Calculated properties

## orthorhombic HfZr2NiAg2Al3 (space group Amm2)
r2SCAN results
field gradient Vzz (Ag): -8.35 ×10²¹ V/m²
field gradient's asymmetry (Ag): 0.21